{"formula": "MgHf₂Au₆", "sg": "C2/m, monoclinic", "xc": "DFT (r2SCAN)", "imaginary dielectric function ε2 (interband only) at 0.5 eV": 37, "imaginary dielectric function ε2 (interband only) at 0.75 eV": 31, "imaginary dielectric function ε2 (interband only) at 1 eV": 25, "imaginary dielectric function ε2 (interband only) at 1.25 eV": 21, "imaginary dielectric function ε2 (interband only) at 1.5 eV": 20, "imaginary dielectric function ε2 (interband only) at 2 eV": 16}
{"formula": "HoAl3(BO3)4", "sg": "R32", "case": "self-trapped hole", "xc": "DFT (r2SCAN)", "trapping energy [eV]": 1.00, "level position above the VBM [eV]": 2.43, "energy cost of the lattice distortion [eV]": 1.43}
{"formula": "Co₂Ir", "sg": "Cm, monoclinic", "case": "193Ir Mössbauer spectrum", "xc": "DFT (r2SCAN)", "average isomer shift relative to Ir metal [mm/s]": 0.84}
{"formula": "Cu₃Ag₄", "sg": "I4/mmm, tetragonal", "xc": "DFT (r2SCAN)", "real part ε1 of the complex permittivity for 633 nm light": -13, "imaginary dielectric function ε2(633 nm)": 3.0}
{"formula": "Na₅Ca₂N", "sg": "R3̄m, rhombohedral", "xc": "DFT-PBEsol", "phonon-limited electrical resistivity at 300 K in the lowest-resistivity direction [μΩ·cm]": 4.02, "maximum-to-minimum directional resistivity ratio": 22.06, "phonon contribution to the electrical resistivity at 77 K (Ziman formula) [μΩ·cm]": 1.06, "phonon-limited TCR at 300 K [% per K]": 0.358, "electron mean free time in the Drude model at 300 K [fs]": 41.0, "Drude plasma frequency ωp from PBEsol [eV]": 4.50}
{"formula": "NaPtRhO4", "sg": "Imma", "case": "(011) surface", "xc": "DFT (r2SCAN)", "E_surf [J/m^2]": 1.50}
{"formula": "amorphous Zn41In29Si23Sn7 oxide", "xc": "r²SCAN+rVV10", "remark": "a learned potential made the glass", "mass density [g/cm^3]": 5.286, "modulus of elasticity [GPa]": 95.311, "average cation CN": 4.722, "bond length (mean) [Å]": 1.983, "energy of formation ΔEf [eV/atom]": -2.032}
{"formula": "Ba₄Ir₃NbO₁₂", "sg": "R3̄m, rhombohedral", "xc": "DFT (r2SCAN)", "electron DOS mass mde [m0]": 0.84, "conduction-band effective DOS at 300 K [cm^-3]": 1.9e+19, "ΔE to next CB [eV]": 1.91, "mh* [m0]": 2.3, "hole density-of-states effective mass [m0]": 4.7, "effective density of states at the valence band edge at 300 K [cm^-3]": 2.6e+20}
{"formula": "Zr3SiO", "sg": "Cmcm", "xc": "DFT (r2SCAN)", "bulk modulus B [GPa]": 162}
{"formula": "BaCuO2", "sg": "Cmmm", "case": "+1.6% uniaxial strain along [010], other dimensions held", "xc": "PBEsol+DMFT", "computed band gap [eV]": 1.60}
{"formula": "CuHg₂BS₄", "sg": "I4̄, tetragonal", "xc": "HSE12s", "computed band gap [eV]": 1.42}
{"formula": "CsRbNa₂Br₄", "sg": "P2/m, monoclinic", "xc": "hybrid DFT (HSE06)", "computed band gap [eV]": 5.24}
{"formula": "Ca₃Mg₂Cu₂Sb₄", "sg": "P3̄m1, trigonal", "case": "evaluated at temperature T = 600 K", "xc": "r²SCAN+rVV10", "median velocity of phonons carrying heat along the best-conducting direction [km/s]": 1.7, "median lifetime of the phonons responsible for heat conduction along the easiest heat-flow direction [ps]": 4.1}
{"formula": "Pm-3m TiRu(100) on I-4 Cu2ZnGeTe4(001)", "xc": "r²SCAN+rVV10 with HSE06 band edges", "remark": "this method failed a lab check: a barrier's change between two metals on one substrate", "φBn [eV]": -0.0973, "φBp [eV]": 0.487}
{"formula": "strontium manganese trioxide (SrMnO₃)", "sg": "Pm3̄m, cubic", "xc": "r²SCAN+U", "avg. Bader charge (Sr) [e]": 1.62, "avg. Bader charge (Mn) [e]": 2.03, "avg. Bader charge (O) [e]": -1.22}
{"formula": "Pa2AgAl3", "sg": "P63/mmc", "xc": "DFT (r2SCAN)", "electric field gradient Vzz at Ag [×10²¹ V/m²]": 3.04, "Ag-site field-gradient asymmetry parameter": 0.03, "electric field gradient Vzz at Al [×10²¹ V/m²]": 1.85, "Al-site field-gradient asymmetry parameter": 0.06, "Al quadrupolar coupling constant CQ (absolute value) [MHz]": 6.56, "highest ν_NQR(Al) [MHz]": 1.97}